DFT results

We ran TM on the Ti_Zn× defect in Ti2ZnAl (P4/mmm) (relative to the pure elements, supercell of 32 atoms) (remark: doubtful: it includes the strain energy of another functional's geometry) and found that its formation energy is 0.91 eV.
When GaAl4As5 (P3m1) (temperature: 300) is calculated with Boltzmann equation in r2SCAN, the average κL (r2SCAN, 300 K) is 46.1 W m-1 K-1, the smallest principal value of the lattice thermal conductivity tensor at 300 K from the Boltzmann transport equation with r²SCAN is 29.08 W m-1 K-1, the κph anisotropy ratio (max/min, 300 K, r2SCAN-BTE) is 1.88, the average relative linewidth ⟨Γ/ω⟩ at 300 K from the r2SCAN phonon Boltzmann equation is 0.30 % and the wave-like tunneling fraction of the lattice thermal conductivity at 300 K from the Boltzmann transport equation with r2SCAN is 0.17 %.